When tetragonal U3Si (I4/mcm) is calculated with DFT (r2SCAN), the number of electrons in occupied 6d states per U atom is 2.7, the centre of gravity of the occupied U 6d states with respect to the Fermi energy is -2.38 eV, the number of electrons in occupied 5f states per U atom is 3.0, the centre of gravity of the occupied U 5f states with respect to the Fermi energy is -0.95 eV, the number of electrons in occupied 3p states per Si atom is 2.2 and the centre of gravity of the occupied Si 3p states with respect to the Fermi energy is -2.78 eV.

We ran r²SCAN+rVV10 on BaScTe3 (C2/m) and found that its number of electrons in occupied 5p states per Te atom is 4.8 and its mean energy of the filled tellurium 5p states measured from the valence band edge is -1.86 eV.

We ran DFT (r2SCAN) on tetragonal Ag15AuIn4 (P4/mmm) and found that its number of electrons in occupied 5p states per In atom is 2.6 and its centre of gravity of the occupied In 5p states with respect to the Fermi energy is -3.36 eV.

We ran DFT (r2SCAN) on hexagonal Sr2(NO3)(OH)3 (P-62m) and found that its number of electrons in occupied 2p states per N atom is 1.8, its mean energy of the filled nitrogen 2p states measured from the valence band edge is -8.24 eV, its number of electrons in occupied 1s states per H atom is 0.3, its mean energy of the filled hydrogen 1s states measured from the valence band edge is -4.10 eV, its number of electrons in occupied 2p states per O atom is 4.8 and its mean energy of the filled oxygen 2p states measured from the valence band edge is -2.12 eV.

We ran DFT (r2SCAN) on orthorhombic K2B4O5(OH)4 (Pbcn) and found that its number of electrons in occupied 3p states per K atom is 6.0, its mean energy of the filled potassium 3p states measured from the valence band edge is -10.99 eV, its number of electrons in occupied 1s states per H atom is 0.4, its mean energy of the filled hydrogen 1s states measured from the valence band edge is -6.21 eV, its number of electrons in occupied 2p states per B atom is 1.1 and its mean energy of the filled boron 2p states measured from the valence band edge is -4.78 eV.

When KCu3O2(AsO4)2 (C2/m) is calculated with DFT (r2SCAN), the number of electrons in occupied 4p states per As atom is 1.2, the mean energy of the filled arsenic 4p states measured from the valence band edge is -5.24 eV, the number of electrons in occupied 2p states per O atom is 4.9 and the mean energy of the filled oxygen 2p states measured from the valence band edge is -3.40 eV.

When orthorhombic LiSrPaSe4 (Imma) is calculated with r²SCAN+rVV10, the number of electrons in occupied 6d states per Pa atom is 2.7, the number of electrons in occupied 5f states per Pa atom is 1.7, the mean energy of the filled protactinium 5f states measured from the valence band edge is -1.00 eV, the number of electrons in occupied 4p states per Se atom is 4.7 and the mean energy of the filled selenium 4p states measured from the valence band edge is -1.64 eV.

We ran DFT (r2SCAN) on orthorhombic Ca5Ge2As6 (Pbam) and found that its number of electrons in occupied 4s states per Ge atom is 1.3, its mean energy of the filled germanium 4s states measured from the valence band edge is -9.58 eV, its number of electrons in occupied 4p states per Ge atom is 2.5, its number of electrons in occupied 4s states per As atom is 1.7, its mean energy of the filled arsenic 4s states measured from the valence band edge is -10.39 eV and its number of electrons in occupied 4p states per As atom is 4.3.

When orthorhombic BaNi5Ge3 (Cmcm) is calculated with DFT (r2SCAN), the number of electrons in occupied 4p states per Ge atom is 3.3 and the centre of gravity of the occupied Ge 4p states with respect to the Fermi energy is -3.54 eV.

When triclinic BaAu(HF2)F4 (P-1) is calculated with DFT (r2SCAN), the number of electrons in occupied 5p states per Ba atom is 6.0, the mean energy of the filled barium 5p states measured from the valence band edge is -9.18 eV, the number of electrons in occupied 5d states per Au atom is 8.6, the mean energy of the filled gold 5d states measured from the valence band edge is -2.57 eV, the number of electrons in occupied 1s states per H atom is 0.3 and the mean energy of the filled hydrogen 1s states measured from the valence band edge is -5.76 eV.

We ran r²SCAN+rVV10 on orthorhombic Ce(NH3)6(BH4)3 (P21212) and found that its number of electrons in occupied 2p states per N atom is 4.3, its mean energy of the filled nitrogen 2p states measured from the valence band edge is -6.96 eV, its number of electrons in occupied 1s states per H atom is 0.7, its mean energy of the filled hydrogen 1s states measured from the valence band edge is -6.70 eV, its number of electrons in occupied 5d states per Ce atom is 1.3 and its mean energy of the filled cerium 5d states measured from the valence band edge is -4.86 eV.

When Sr2Au4Ga3Si (P-4m2) is calculated with DFT (r2SCAN), the number of electrons in occupied 3p states per Si atom is 3.1 and the centre of gravity of the occupied Si 3p states with respect to the Fermi energy is -3.37 eV.

We ran DFT (r2SCAN) on cubic Th6Mg23 (Fm-3m) and found that its number of electrons in occupied 6d states per Th atom is 3.8, its centre of gravity of the occupied Th 6d states with respect to the Fermi energy is -1.29 eV, its number of electrons in occupied 5f states per Th atom is 0.3 and its centre of gravity of the occupied Th 5f states with respect to the Fermi energy is -0.80 eV.

When CuMn2Ti3(PO4)6 (P1) is calculated with r²SCAN+U, the number of electrons in occupied 3p states per P atom is 1.0, the mean energy of the filled phosphorus 3p states measured from the valence band edge is -6.81 eV, the number of electrons in occupied 2p states per O atom is 5.0 and the mean energy of the filled oxygen 2p states measured from the valence band edge is -4.61 eV.

When Sr2CuHfSe5 (Cmc21) is calculated with r²SCAN+rVV10, the number of electrons in occupied 3d states per Cu atom is 9.6, the centre of gravity of the occupied Cu 3d states with respect to the Fermi energy is -2.42 eV, the number of electrons in occupied 5d states per Hf atom is 2.6, the number of electrons in occupied 4p states per Se atom is 4.9 and the centre of gravity of the occupied Se 4p states with respect to the Fermi energy is -2.43 eV.

We ran r²SCAN+U on CaTiMo(PO4)3 (R3c) and found that its number of electrons in occupied 2p states per O atom is 5.0 and its mean energy of the filled oxygen 2p states measured from the valence band edge is -4.63 eV.

When cubic LaRhSi (P213) is calculated with DFT (r2SCAN), the number of electrons in occupied 3p states per Si atom is 2.8 and the centre of gravity of the occupied Si 3p states with respect to the Fermi energy is -2.82 eV.

We ran r²SCAN+U on tetragonal ScCrTaO6 (P42nm) and found that its number of electrons in occupied 2p states per O atom is 4.9 and its mean energy of the filled oxygen 2p states measured from the valence band edge is -2.92 eV.

We ran DFT (r2SCAN) on WPd12Ga3 (P4/mmm) and found that its number of electrons in occupied 4p states per Ga atom is 2.0 and its centre of gravity of the occupied Ga 4p states with respect to the Fermi energy is -3.79 eV.

When tetragonal LaNiRuSi2 (I-4m2) is calculated with DFT (r2SCAN), the number of electrons in occupied 4d states per Ru atom is 7.5, the centre of gravity of the occupied Ru 4d states with respect to the Fermi energy is -2.89 eV, the number of electrons in occupied 3p states per Si atom is 2.8 and the centre of gravity of the occupied Si 3p states with respect to the Fermi energy is -3.51 eV.

When CaY3Ru (P21/m) is calculated with DFT (r2SCAN), the number of electrons in occupied 4d states per Y atom is 2.0, the centre of gravity of the occupied Y 4d states with respect to the Fermi energy is -1.43 eV, the number of electrons in occupied 4d states per Ru atom is 7.6 and the centre of gravity of the occupied Ru 4d states with respect to the Fermi energy is -1.97 eV.

We ran DFT (r2SCAN) on orthorhombic LaPd7Cu5 (Imm2) and found that its number of electrons in occupied 3d states per Cu atom is 9.8 and its centre of gravity of the occupied Cu 3d states with respect to the Fermi energy is -2.55 eV.

When Ca3PdGa2 (Pnma) is calculated with DFT (r2SCAN), the number of electrons in occupied 4d states per Pd atom is 9.5, the centre of gravity of the occupied Pd 4d states with respect to the Fermi energy is -3.29 eV, the number of electrons in occupied 4s states per Ga atom is 1.6, the centre of gravity of the occupied Ga 4s states with respect to the Fermi energy is -5.99 eV, the number of electrons in occupied 4p states per Ga atom is 2.9 and the centre of gravity of the occupied Ga 4p states with respect to the Fermi energy is -1.47 eV.

When FePd12In3 (P4/mmm) is calculated with DFT (r2SCAN), the number of electrons in occupied 5p states per In atom is 1.9 and the centre of gravity of the occupied In 5p states with respect to the Fermi energy is -3.63 eV.

When tetragonal Y2Pt4CuSi3 (P-4m2) is calculated with DFT (r2SCAN), the number of electrons in occupied 3p states per Si atom is 3.0 and the centre of gravity of the occupied Si 3p states with respect to the Fermi energy is -4.23 eV.

When hexagonal Ti4AlSnN2 (P-6m2) is calculated with DFT (r2SCAN), the number of electrons in occupied 5p states per Sn atom is 2.8, the centre of gravity of the occupied Sn 5p states with respect to the Fermi energy is -4.27 eV, the number of electrons in occupied 2p states per N atom is 4.1 and the centre of gravity of the occupied N 2p states with respect to the Fermi energy is -5.62 eV.

We ran r²SCAN+rVV10 on triclinic C15H9BrClF4IO3 (P-1) and found that its number of electrons in occupied 2p states per C atom is 2.6, its mean energy of the filled carbon 2p states measured from the valence band edge is -5.04 eV, its number of electrons in occupied 1s states per H atom is 0.7, its mean energy of the filled hydrogen 1s states measured from the valence band edge is -5.81 eV, its number of electrons in occupied 2p states per O atom is 4.5 and its mean energy of the filled oxygen 2p states measured from the valence band edge is -4.49 eV.

When orthorhombic Cu2SiO3 (Imm2) is calculated with DFT (r2SCAN), the number of electrons in occupied 3d states per Cu atom is 9.7, the mean energy of the filled copper 3d states measured from the valence band edge is -1.42 eV, the number of electrons in occupied 3p states per Si atom is 0.9, the mean energy of the filled silicon 3p states measured from the valence band edge is -7.23 eV, the number of electrons in occupied 2p states per O atom is 5.2 and the mean energy of the filled oxygen 2p states measured from the valence band edge is -5.75 eV.

We ran r²SCAN+U on InCrTaO6 (P42nm) and found that its number of electrons in occupied 5s states per In atom is 0.5, its mean energy of the filled indium 5s states measured from the valence band edge is -5.65 eV, its number of electrons in occupied 5p states per In atom is 0.7, its mean energy of the filled indium 5p states measured from the valence band edge is -4.10 eV, its number of electrons in occupied 3d states per Cr atom is 3.9 and its mean energy of the filled chromium 3d states measured from the valence band edge is -3.09 eV.

We ran r²SCAN+rVV10 on trigonal Nb3TeAt7 (P3m1) and found that its number of electrons in occupied 4d states per Nb atom is 4.2, its mean energy of the filled niobium 4d states measured from the valence band edge is -1.94 eV, its number of electrons in occupied 5s states per Te atom is 1.8, its mean energy of the filled tellurium 5s states measured from the valence band edge is -11.02 eV, its number of electrons in occupied 5p states per Te atom is 4.1 and its mean energy of the filled tellurium 5p states measured from the valence band edge is -2.63 eV.

When monoclinic C10H24Br2GeP2 (C2/c) is calculated with r²SCAN+rVV10, the number of electrons in occupied 4s states per Ge atom is 1.8, the mean energy of the filled germanium 4s states measured from the valence band edge is -5.77 eV, the number of electrons in occupied 4p states per Ge atom is 2.2, the number of electrons in occupied 2p states per C atom is 3.4, the number of electrons in occupied 3p states per P atom is 2.8 and the number of electrons in occupied 1s states per H atom is 0.7.

We ran DFT (r2SCAN) on rhombohedral Cu3TaSe3S (R3m) and found that its number of electrons in occupied 3d states per Cu atom is 9.7, its mean energy of the filled copper 3d states measured from the valence band edge is -2.17 eV, its number of electrons in occupied 5d states per Ta atom is 4.0, its number of electrons in occupied 4p states per Se atom is 4.6, its mean energy of the filled selenium 4p states measured from the valence band edge is -3.27 eV and its number of electrons in occupied 3p states per S atom is 4.6.